Calculated properties

1. MgZrNi2 (P42/mmc): r2SCAN meta-GGA ρ 6.334 g/cm³, average distance from each atom to its closest neighbor 2.687 Å, a-axis lattice constant 6.216 Å, c-axis length 6.321 Å
2. amorphous Si72Ca16P6Ti6 oxide: r2SCAN+rVV10 (remark: a learned potential made the glass) mass density 2.503 g/cm³, Young modulus 61.365 GPa, average coordination number of the cations 4.322, bond length averaged over all bonds 1.793 Å, E_form -3.001 eV per atom
3. ZnFeAuSe₃ (Pmn2₁, #31): r2SCAN+rVV10 ρ 6.82 g/cm³, cohesive energy 3.48 eV per atom
4. a-Fe₈₂Ga₆B₁₂: r2SCAN meta-GGA (remark: a learned potential made the glass) mass density 7.51 g/cm³
5. tungstic oxide (P2₁, #4): r2SCAN meta-GGA ρ 7.12 g/cm³, energy above the convex hull of competing phases -47 meV atom⁻¹, cohesive energy 6.43 eV per atom; vs experiment: WO3 (P21/c): density = 7.27 g/cm³ (X-ray density), cohesive energy = 2439.8 kJ/mol (enthalpy of atomisation at 298.15 K)
6. a-Fe₇₉Co₁₁B₁₀: r2SCAN meta-GGA (remark: a learned potential made the glass) mass density 7.621 g/cm³, mean coordination number 12.521, bond length averaged over all bonds 2.527 Å, E_form 0.073 eV per atom
7. ZrTa₂B₄Bi₂ (Immm, #71): r2SCAN meta-GGA ρ 10.76 g/cm³, energy above the convex hull of competing phases 263 meV atom⁻¹, cohesive energy 6.14 eV per atom, D(E_F) 0.33 per eV per atom
8. Sr₂Al₂SiO₇ (P-42₁m, #113): r2SCAN meta-GGA ρ 3.81 g/cm³, energy above the convex hull of competing phases 31 meV atom⁻¹, cohesive energy 6.24 eV per atom
9. melt-quenched amorphous 91.9SiO₂·5.4Sc₂O₃·2.7Y₂O₃: a learned potential mass density 2.388 g/cm³, number density of atoms 66.143 atoms/nm³, average coordination number of the cations 4.190
10. melt-quenched amorphous Si₀.₆₉Al₀.₃₁O₀.₉₈₁N₀.₅₇₆: r2SCAN+rVV10 (remark: a learned potential made the glass) mass density 2.820 g/cm³, Young modulus 151.235 GPa, average coordination number of the cations 4.069, bond length averaged over all bonds 1.727 Å, E_form -2.244 eV per atom
11. LiCu₅Ta₂Te₈ (P-4m2, #115): r2SCANh ρ 6.33 g/cm³, energy above the convex hull of competing phases 57 meV atom⁻¹
12. amorphous Sb16As14Se70: r2SCAN+rVV10 mass density 4.765 g/cm³, bond length averaged over all bonds 2.509 Å, E_form -0.058 eV per atom